Simulation summary

Crystal & Symmetry & Method & Result \\
\hline
Zn2FeWO6 & P1 & r²SCAN+U & electron mass (at 10° from [110]) 1.1 m_e; electron mass (at 9° from [1−10]) 1.4 m_e; electron mass (normal to the ab plane) 23 m_e \\
VIr & Cmcm & DFT (r2SCAN) & mean interband ε2 from 800 to 2500 nm 44 \\